{"compound": "Ni4 Ti3 Zn1", "space_group": "R3̄m, No. 166", "method": "r2SCAN", "interband ε2 (3 eV)": 20, "interband ε2 (5 eV)": 7.3}
{"compound": "Al1 Ca2 Mg1", "space_group": "P4/mmm, No. 123", "method": "r2SCAN", "interband ε2 (3 eV)": 7.4, "interband ε2 (5 eV)": 2.2}
{"compound": "Ca2 Mg1 Pd5 Zn2", "space_group": "P4/mbm, No. 127", "method": "r2SCAN", "interband ε2 (0.5 eV)": 50, "interband ε2 (0.75 eV)": 46, "interband ε2 (1 eV)": 31, "interband ε2 (1.25 eV)": 24, "interband ε2 (1.5 eV)": 19, "interband ε2 (2 eV)": 12}
{"compound": "Al3 Ca2 Ir1", "space_group": "R3̄m, No. 166", "method": "r2SCAN", "interband ε2 (3 eV)": 8.9, "interband ε2 (5 eV)": 6.1}
{"compound": "Ag5 Hf1", "space_group": "C2/m, No. 12", "method": "r2SCAN", "interband ε2 (0.5 eV)": 42, "interband ε2 (0.75 eV)": 35, "interband ε2 (1 eV)": 24, "interband ε2 (1.25 eV)": 19, "interband ε2 (1.5 eV)": 17, "interband ε2 (2 eV)": 12}
{"compound": "Al2 Cu2 Ir1 Pd1 Ti2", "space_group": "P4̄m2, No. 115", "method": "r2SCAN", "interband ε2 (0.5 eV)": 11, "interband ε2 (0.75 eV)": 7.2, "interband ε2 (1 eV)": 39, "interband ε2 (1.25 eV)": 29, "interband ε2 (1.5 eV)": 26, "interband ε2 (2 eV)": 20}
{"compound": "CeB2C2", "space_group": "P4/mbm", "method": "r2SCAN", "interband ε2 (3 eV)": 6.8, "interband ε2 (5 eV)": 5.6}
{"compound": "As1 Cd1 Pd5", "space_group": "P4/mmm, No. 123", "method": "r2SCAN", "interband ε2 (3 eV)": 10, "interband ε2 (5 eV)": 4.6}